r²SCAN gives KLaP4O12 [P21] (at 300 K) a median group velocity vg of the heat carriers of 2.5 km s⁻¹.